Computed values

| compound | symmetry | case | method | remark | result | measured |
|---|---|---|---|---|---|---|
| orthorhombic-I ZrO2 | - | - | GW (G0W0 from r²SCAN) | - | calculated band gap 5.52 eV | ZrO2 (phase not stated): band gap = 5.8 eV (indirect) |
| cubic LaAlO3 | Pm-3m | - | derived from the RPA on formation and cohesion (on r²SCAN's orbitals) | - | formation energy per O atom by the RPA -6.05 eV | - |
| AuZr | No. 129 | - | sX-LDA | - | calculated band gap 0.00 eV | - |
| YGaN2 | Pmc21 | - | PBEsol, with HSE06's band energies | - | size of the Seebeck coefficient with 10¹⁸ electrons per cm³, by that model 290 μV/K; electrons' density-of-states mass on HSE06's bands 0.28 mₑ | - |
| NpMnSrO5 | No. 2 | - | r²SCAN+U | - | magnetisation 0.58 T | - |
| CuAu(101) on MgSiN2(100) (β-NaFeO2 structure) | - | - | r²SCAN+rVV10 | this method failed its lab check | work of separation 1.58 J/m²; work of adhesion (at most twice the metal's surface energy) 1.58 J/m²; contact angle 83 degrees | - |
| In2CuRh4Mn | No. 123 | - | r2SCAN meta-GGA | - | shear modulus 66.9 GPa; Young's modulus 179 GPa; Poisson ratio 0.33; density 10.6 g/cm³; hydrostatic bulk modulus 180 GPa; universal anisotropy index 1.5 | - |
| HfRu2Si | No. 225 | gallium-on-silicon substitution | HSE06 hybrid DFT | - | transition level above valence band (0/-1) 0.00 eV; transition level below conduction band (0/-1) 0.84 eV | - |